Simulation summary

When orthorhombic Ga2Se3 (space group Imm2) is calculated with r²SCAN + spin-orbit coupling (remark: The undoped crystal's own electrons and holes change the coefficient by 10 μV/K or more up to 10¹⁸ per cm³ at 900 K, and the second set's often at heavier doping and lower temperature too. Those values hang on the gap, and on giving electrons and holes the same relaxation time. r2SCAN usually makes a gap too narrow. HSE06 gives these bands a gap of 1.61 eV), the undoped conductivity over relaxation time (a, 600 K) is 0.00016 ×10¹⁸ per Ω m s, the undoped conductivity over relaxation time (a, 900 K) is 0.011 ×10¹⁸ per Ω m s, the undoped conductivity over relaxation time (b, 600 K) is 7.1e-05 ×10¹⁸ per Ω m s, the undoped conductivity over relaxation time (b, 900 K) is 0.0042 ×10¹⁸ per Ω m s, the undoped conductivity over relaxation time (c, 600 K) is 9.9e-05 ×10¹⁸ per Ω m s and the undoped conductivity over relaxation time (c, 900 K) is 0.0062 ×10¹⁸ per Ω m s.
We ran r²SCAN + spin-orbit coupling on Ag3InGa2Se6 (space group I-4) (remark: The undoped crystal's own electrons and holes change the coefficient by 10 μV/K or more up to 10¹⁹ per cm³ at 900 K, and the second set's often at heavier doping and lower temperature too. Those values, of which some even have their sign reversed, hang on the gap, and on giving electrons and holes the same relaxation time. r2SCAN usually makes a gap too narrow. HSE06 gives these bands a gap of 1.21 eV) and found that its undoped conductivity over relaxation time (600 K) is 0.0051 ×10¹⁸ per Ω m s and its undoped conductivity over relaxation time (900 K) is 0.091 ×10¹⁸ per Ω m s.